{"formula": "Rb2CaThO4", "sg": "P2/m", "case": "+3.6% biaxial strain in the (010) plane", "xc": "DFT (r2SCAN)", "longest Th–neighbour distance in the first coordination sphere [angstrom]": 2.385, "strain perpendicular to the (010) plane [%]": -1.592}